DFT results

We ran r2SCAN+rVV10 on NbVS3 (space group P312, No. 149) and found that its unit-cell volume (30 atoms) is 519.3 Å³.
We ran DFT-r2SCAN on TlCuZrTe3 (space group Cmcm, No. 63) and found that its unit cell volume is 692.4 Å³, its number of formula units Z is 4 and its volume per atom is 28.85 Å³.
We ran PET-OMAD-S (machine-learned potential) on LaScCu2 (space group Fm-3m, No. 225) and found that its unit cell volume (16 atoms) is 321.9 Å³ and its volume per atom is 20.12 Å³.
When Tl3TaSe4 (space group I-43m, No. 217) is calculated with PET-OMat-S (machine-learned potential), the cell volume is 526.5 Å³ and the number of formula units Z is 2.
We ran DFT-r2SCAN on TlIrS2 (space group R-3m, No. 166) and found that its volume of the unit cell (hexagonal axes) is 247.0 Å³ and its number of atoms in the cell is 12.
When Mg2NbPb (space group C2/m, No. 12) is calculated with DFT-r2SCAN, the unit cell volume is 162.9 Å³ and the number of formula units Z is 2.
When PdTl2F6 (space group Fm-3m) is calculated with DFT-HSE06, the volume of the unit cell is 679.8 Å³ and the number of atoms in the cell is 36.
We ran DFT-HSE06 on Bi2MnFeO6 (space group P1, No. 1) and found that its volume of the conventional unit cell is 126.7 Å³ and its number of atoms in the cell is 10.
We ran DFT-PBE on CrNiP (space group Pnma, No. 62) and found that its cell volume V (12 atoms) is 138.5 Å³.
When TiZrTaSe6 (space group P3m1, No. 156) is calculated with BEEF-vdW, the conventional cell volume is 225.8 Å³ and the number of atoms in the cell is 9.
We ran r2SCAN+rVV10 on M-fergusonite SmNbO4 and found that its unit cell volume is 307.0 Å³, its number of atoms in the cell is 24 and its volume per atom is 12.79 Å³.
When BaTiIrGa (space group F-43m) is calculated with DFT (LDA), the conventional cell volume (16 atoms) is 296.7 Å³.
When GaSc2BN4 (space group P3m1, No. 156) is calculated with PET-OMAD-S (machine-learned potential), the volume of the unit cell (Z = 1) is 91.35 Å³ and the volume per atom is 11.42 Å³.
We ran DFT-PBE on ZrCo2Si2 (space group I4/mmm) and found that its cell volume (10 atoms) is 135.4 Å³ and its volume per atom is 13.54 Å³.
When HP-Bi2O3 (space group P31c, No. 159) is calculated with DFT-r2SCAN, the conventional cell volume (Z = 4) is 321.0 Å³.
We ran DFT-PBEsol on HfSiO4 (space group Fmmm, No. 69) and found that its cell volume is 1127 Å³, its number of formula units Z is 8 and its volume per atom is 23.47 Å³.
We ran PET-OMAD-S (machine-learned potential) on B2AlP2Sb (space group I-4m2) and found that its unit cell volume (Z = 2) is 195.7 Å³.
We ran DFT-r2SCAN on ScPdBi (space group P6_3/mmc, No. 194) and found that its volume of the unit cell is 125.2 Å³ and its number of formula units Z is 2.
When CoAsP (space group P2_1, No. 4) is calculated with DFT-r2SCAN, the volume of the unit cell (12 atoms) is 169.3 Å³ and the volume per atom is 14.11 Å³.
When LiBS2 (space group P3m1, No. 156) is calculated with DFT (LDA), the unit cell volume (4 atoms) is 57.34 Å³.
We ran DFT-r2SCAN on Fr2YInI6 (space group Fm-3m) and found that its volume of the conventional unit cell (Z = 4) is 2036 Å³.
We ran r2SCAN+rVV10 on Li2TiSe3 (space group C2/m, No. 12) and found that its conventional cell volume (24 atoms) is 451.7 Å³.
We ran DFT-PBEsol on NaBiW2O8 (space group C2/m, No. 12) and found that its unit cell volume (Z = 4) is 640.3 Å³.
When Co5CuAl4 (space group P4/mmm) is calculated with r2SCAN+rVV10, the cell volume is 112.4 Å³ and the number of atoms in the cell is 10.
We ran PET-OMat-S (machine-learned potential) on SrMg2Pt (space group Cmcm, No. 63) and found that its volume of the conventional unit cell is 403.7 Å³, its number of formula units Z is 4 and its volume per atom is 25.23 Å³.
When MnFeAl2 (space group Cmmm, No. 65) is calculated with DFT-r2SCAN, the cell volume V is 107.0 Å³ and the number of atoms in the cell is 8.
When K2MgZrSe3S (space group Pm, No. 6) is calculated with DFT-PBEsol, the volume of the conventional unit cell is 198.6 Å³, the number of formula units Z is 1 and the volume per atom is 24.83 Å³.
We ran vdW-DF3-opt2 on Sr2SBr2 (space group R-3m, No. 166) and found that its unit cell volume (hexagonal axes, Z = 3) is 482.4 Å³.
We ran DFT-r2SCAN on Ta5Co (space group Cmmm, No. 65) and found that its unit-cell volume (Z = 2) is 200.1 Å³.
When BiSeI (space group R3m, No. 160) is calculated with HSE06+D3, the conventional cell volume (hexagonal axes, Z = 3) is 296.3 Å³.
We ran DFT-HSE06 on ZnB2O4 (space group C2/c, No. 15) and found that its unit cell volume is 231.1 Å³ and its number of formula units Z is 4.
When InGa2BAs4 (space group P3m1, No. 156) is calculated with DFT-r2SCAN, the conventional cell volume is 174.8 Å³ and the number of formula units Z is 1.